| formula | space group | method | remark | energy of mixing from K and Ba in the Im-3m structure [meV/atom] |
|---|---|---|---|---|
| K$_3$Ba | Fm$\bar{3}$m, No. 225 | r²SCAN+D4 | doubtful: it includes the strain energy of another functional's geometry | 134.9 |